Within B3PW91, KNaZn2P2 (space group P4mm) is found to have a cell volume of 129.8 Å³ and a number of atoms in the cell of 6.

Within DFT-r2SCAN, Ba2TiSnO6 (space group P4/mmm) is found to have a cell volume of 134.6 Å³, a number of atoms in the cell of 10 and a volume per atom of 13.46 Å³.